Simulation summary

CdI2-type CoBr<sub>2</sub>
functional: HSE06+D3
remark: D3 may have made this false; near a switch in D3
elastic modulus C<sub>44</sub>: 7.6 GPa

Sr2HfIrO6 (space group Fm-3m)
functional: r2SCAN
remark: metallic, and in good metals electrons carry most of the heat
bulk-to-shear modulus ratio: 2.15
speed of sound (longitudinal): 6.13 km s⁻¹
transverse elastic wave velocity v<sub>t</sub>: 3.29 km s⁻¹
average sound velocity: 3.67 km s⁻¹
Debye temperature θ<sub>D</sub>: 464 K
minimum phonon thermal conductivity: 1.3 W/mK